## Mg3HfCo8 (space group P3m1)
r2SCAN meta-GGA results
convex hull distance ΔE_hull: 13 meV per atom
E_coh: 4.18 eV per atom
density of states at the Fermi level: 0.79 per eV per atom
bare electronic specific heat coefficient γ: 22.3 mJ/(mol K²)
density: 7.54 g/cm3
formation energy E_f calculated with spin–orbit coupling (SOC): -0.073 eV per atom

## Ba2Au6GaGe (space group #71)
r2SCAN meta-GGA results
convex hull distance ΔE_hull: 85 meV per atom
E_coh: 3.66 eV per atom
density of states at the Fermi level: 0.29 per eV per atom
bare electronic specific heat coefficient γ: 6.9 mJ/(mol K²)
density: 10.56 g/cm3
formation energy E_f calculated with spin–orbit coupling (SOC): -0.511 eV per atom

## Ti2MnCo3 (space group #194)
r2SCAN meta-GGA results
convex hull distance ΔE_hull: 174 meV per atom
E_coh: 4.69 eV per atom
density of states at the Fermi level: 0.90 per eV per atom
bare electronic specific heat coefficient γ: 12.66 mJ/(mol K²)
density: 7.10 g/cm3

## ScHfIn (space group #107)
r2SCAN meta-GGA results
convex hull distance ΔE_hull: 72 meV per atom
E_coh: 4.56 eV per atom
density of states at the Fermi level: 0.64 per eV per atom
bare electronic specific heat coefficient γ: 4.50 mJ/(mol K²)
density: 8.35 g/cm3
formation energy E_f calculated with spin–orbit coupling (SOC): -0.302 eV per atom

## PdCuGa6 (space group #12)
r2SCAN meta-GGA results
convex hull distance ΔE_hull: 57 meV per atom
E_coh: 3.28 eV per atom
density of states at the Fermi level: 0.32 per eV per atom
bare electronic specific heat coefficient γ: 6.08 mJ/(mol K²)
density: 7.25 g/cm3

## TaAgAu (space group P4/nmm)
r2SCAN meta-GGA results
convex hull distance ΔE_hull: 26 meV per atom
E_coh: 4.85 eV per atom
density of states at the Fermi level: 0.35 per eV per atom
bare electronic specific heat coefficient γ: 2.46 mJ/(mol K²)
density: 15.42 g/cm3
formation energy E_f calculated with spin–orbit coupling (SOC): -0.108 eV per atom

## Sr3Ag2Al9 (space group #71)
r2SCAN meta-GGA results
convex hull distance ΔE_hull: 55 meV per atom
E_coh: 3.34 eV per atom
density of states at the Fermi level: 0.22 per eV per atom
bare electronic specific heat coefficient γ: 7.3 mJ/(mol K²)
density: 3.96 g/cm3

## LaRh2Al9 (space group #141)
r2SCAN meta-GGA results
convex hull distance ΔE_hull: 10 meV per atom
E_coh: 4.57 eV per atom
density of states at the Fermi level: 0.38 per eV per atom
bare electronic specific heat coefficient γ: 10.8 mJ/(mol K²)
density: 4.87 g/cm3

## LaYSi3 (space group #63)
r2SCAN meta-GGA results
convex hull distance ΔE_hull: 15 meV per atom
E_coh: 5.19 eV per atom
density of states at the Fermi level: 0.39 per eV per atom
bare electronic specific heat coefficient γ: 4.60 mJ/(mol K²)
density: 4.80 g/cm3

## Hf6Rh5Ir (space group #71)
r2SCAN meta-GGA results
convex hull distance ΔE_hull: 74 meV per atom
E_coh: 6.94 eV per atom
density of states at the Fermi level: 0.73 per eV per atom
bare electronic specific heat coefficient γ: 20.5 mJ/(mol K²)
density: 14.23 g/cm3
formation energy E_f calculated with spin–orbit coupling (SOC): -0.906 eV per atom

## Sr4IrGa (space group #15)
r2SCAN meta-GGA results
convex hull distance ΔE_hull: 92 meV per atom
E_coh: 3.11 eV per atom
density of states at the Fermi level: 0.34 per eV per atom
bare electronic specific heat coefficient γ: 4.80 mJ/(mol K²)
density: 4.99 g/cm3
formation energy E_f calculated with spin–orbit coupling (SOC): -0.237 eV per atom

## Sc12Ni6Cu (space group #204)
r2SCAN meta-GGA results
convex hull distance ΔE_hull: 58 meV per atom
E_coh: 4.50 eV per atom
density of states at the Fermi level: 1.01 per eV per atom
bare electronic specific heat coefficient γ: 45.2 mJ/(mol K²)
density: 4.46 g/cm3

## ZrPtZn2 (space group #63)
r2SCAN meta-GGA results
convex hull distance ΔE_hull: 64 meV per atom
E_coh: 4.22 eV per atom
density of states at the Fermi level: 0.60 per eV per atom
bare electronic specific heat coefficient γ: 5.68 mJ/(mol K²)
density: 10.47 g/cm3
formation energy E_f calculated with spin–orbit coupling (SOC): -0.641 eV per atom

## perovskite EuCrO3
r2SCAN+U results
convex hull distance ΔE_hull: 0.0 meV per atom
density of states at the Fermi level: 0.41 per eV per atom
bare electronic specific heat coefficient γ: 4.80 mJ/(mol K²)
density: 7.47 g/cm3
experimental value: density = 7.604 g/cm³ (perovskite, from unit-cell volume)

## Sc2Cu6Al (space group #164)
r2SCAN meta-GGA results
convex hull distance ΔE_hull: 74 meV per atom
E_coh: 4.12 eV per atom
density of states at the Fermi level: 0.44 per eV per atom
bare electronic specific heat coefficient γ: 9.36 mJ/(mol K²)
density: 6.36 g/cm3

## La3Ni2As2N3 (space group #139)
r2SCAN meta-GGA results
convex hull distance ΔE_hull: 0.0 meV per atom
E_coh: 5.25 eV per atom
density of states at the Fermi level: 0.36 per eV per atom
bare electronic specific heat coefficient γ: 8.4 mJ/(mol K²)
density: 7.30 g/cm3

## ScGeO (space group P4/nmm)
r2SCAN meta-GGA results
convex hull distance ΔE_hull: 88 meV per atom
E_coh: 5.84 eV per atom
density of states at the Fermi level: 0.18 per eV per atom
bare electronic specific heat coefficient γ: 1.26 mJ/(mol K²)
density: 4.73 g/cm3

## Sc8CSe3S4 (space group R-3m)
r2SCAN meta-GGA results
convex hull distance ΔE_hull: 48 meV per atom
E_coh: 5.56 eV per atom
density of states at the Fermi level: 0.44 per eV per atom
bare electronic specific heat coefficient γ: 16.5 mJ/(mol K²)
density: 4.21 g/cm3

## MgCu6Zn5 (space group #65)
r2SCAN meta-GGA results
convex hull distance ΔE_hull: 27 meV per atom
E_coh: 2.81 eV per atom
density of states at the Fermi level: 0.23 per eV per atom
bare electronic specific heat coefficient γ: 6.6 mJ/(mol K²)
density: 7.92 g/cm3

## Zr3IrAu2Al3 (space group P-62m)
r2SCAN meta-GGA results
convex hull distance ΔE_hull: 0.0 meV per atom
E_coh: 5.51 eV per atom
density of states at the Fermi level: 0.46 per eV per atom
bare electronic specific heat coefficient γ: 9.81 mJ/(mol K²)
density: 9.57 g/cm3
formation energy E_f calculated with spin–orbit coupling (SOC): -0.894 eV per atom

## Ta6CoAs2 (space group #189)
r2SCAN meta-GGA results
convex hull distance ΔE_hull: 98 meV per atom
E_coh: 6.79 eV per atom
density of states at the Fermi level: 0.79 per eV per atom
bare electronic specific heat coefficient γ: 16.83 mJ/(mol K²)
density: 14.63 g/cm3
formation energy E_f calculated with spin–orbit coupling (SOC): -0.329 eV per atom

## Ba2RhZn3Sn4 (space group #115)
r2SCAN meta-GGA results
convex hull distance ΔE_hull: 109 meV per atom
E_coh: 3.16 eV per atom
density of states at the Fermi level: 0.53 per eV per atom
bare electronic specific heat coefficient γ: 12.6 mJ/(mol K²)
density: 6.93 g/cm3
formation energy E_f calculated with spin–orbit coupling (SOC): -0.462 eV per atom

## Mg3Pt2AuGa3 (space group P-62m)
r2SCAN meta-GGA results
convex hull distance ΔE_hull: 52 meV per atom
E_coh: 3.79 eV per atom
density of states at the Fermi level: 0.32 per eV per atom
bare electronic specific heat coefficient γ: 6.84 mJ/(mol K²)
density: 9.49 g/cm3
formation energy E_f calculated with spin–orbit coupling (SOC): -0.620 eV per atom

## Ti4GeAsN2 (space group #187)
r2SCAN meta-GGA results
convex hull distance ΔE_hull: 61 meV per atom
E_coh: 5.73 eV per atom
density of states at the Fermi level: 0.44 per eV per atom
bare electronic specific heat coefficient γ: 8.32 mJ/(mol K²)
density: 5.94 g/cm3